Calculated properties

1. TlNiInF₆ (space group P312): r2SCAN+U V_zz(In) 4.40 ×10²¹ V/m², asymmetry parameter η of the In EFG tensor 0.00, In NQCC (absolute value) 82.2 MHz, highest In NQR frequency 13.7 MHz, V_zz(F) -7.08 ×10²¹ V/m², asymmetry parameter η of the F EFG tensor 0.75
2. Hf₂CuAu (space group P4mm): r2SCAN meta-GGA V_zz(Cu) -2.00 ×10²¹ V/m², asymmetry parameter η of the Cu EFG tensor 0.00, Cu NQCC (absolute value) 10.6 MHz, highest Cu NQR frequency 5.31 MHz